Simulation summary

compound	space group	system	method	remark	highest zone-center phonon frequency [cm-1]
L12 CrPt3	Pm-3m	+0.75% biaxial strain in the (001) plane	PET-OMat-S (machine-learned potential)	without LO-TO splitting	198